{"compound": "rubidium samarium yttrium selenide (Rb2SmYSe4)", "space_group": "P2/m", "method": "r2SCAN+rVV10 shifted to the HSE06 gap", "refractive index at long wavelengths": 2.27, "electronic permittivity": 5.14, "refractive index at 589 nm": 2.41, "birefringence at long wavelengths": 0.109, "birefringence at 589 nm": 0.152, "onset of direct absorption at 1 per μm [eV]": 3.35}
{"compound": "strontium vanadium oxide (SrVO3)", "space_group": "Cmcm", "method": "r2SCAN+U shifted to the HSE06 gap", "refractive index at long wavelengths": 1.76, "electronic permittivity": 3.10, "refractive index at 589 nm": 1.80, "birefringence at long wavelengths": 0.139, "birefringence at 589 nm": 0.153, "Abbe number": 27}
{"compound": "C16H10BrNO2", "space_group": "P-1", "method": "r2SCAN+rVV10 shifted to the HSE06 gap", "refractive index at long wavelengths": 1.84, "electronic permittivity": 3.39, "refractive index at 589 nm": 1.91, "birefringence at long wavelengths": 0.159, "birefringence at 589 nm": 0.178, "Abbe number": 17}
{"compound": "monoclinic copper oxyselenite", "method": "r2SCAN shifted to the HSE06 gap", "refractive index at long wavelengths": 2.03, "electronic permittivity": 4.10, "refractive index at 589 nm": 2.09, "birefringence at long wavelengths": 0.032, "birefringence at 589 nm": 0.037, "Abbe number": 19}
{"compound": "potassium aluminum phosphide (K3Al2P3)", "space_group": "P21/m", "method": "r2SCAN+rVV10 shifted to the HSE06 gap", "refractive index at long wavelengths": 2.44, "electronic permittivity": 5.94, "refractive index at 589 nm": 2.67, "birefringence at long wavelengths": 0.163, "birefringence at 589 nm": 0.228, "onset of direct absorption at 1 per μm [eV]": 2.62}
{"compound": "lithium yttrium bismuth sulfide (Li2YBiS4)", "space_group": "P2/m", "method": "r2SCAN shifted to the HSE06 gap", "refractive index at long wavelengths": 2.66, "electronic permittivity": 7.09, "refractive index at 589 nm": 2.88, "birefringence at long wavelengths": 0.128, "birefringence at 589 nm": 0.165, "Abbe number": 9.8}
{"compound": "C15H16O2", "space_group": "P21", "method": "r2SCAN+rVV10 shifted to the HSE06 gap", "refractive index at long wavelengths": 1.68, "electronic permittivity": 2.81, "refractive index at 589 nm": 1.69, "birefringence at long wavelengths": 0.038, "birefringence at 589 nm": 0.041, "Abbe number": 60}
{"compound": "C18H18N4O6", "space_group": "P1", "method": "r2SCAN+rVV10 shifted to the HSE06 gap", "refractive index at long wavelengths": 1.80, "electronic permittivity": 3.23, "refractive index at 589 nm": 1.88, "birefringence at long wavelengths": 0.314, "birefringence at 589 nm": 0.412, "onset of direct absorption at 1 per μm [eV]": 2.97}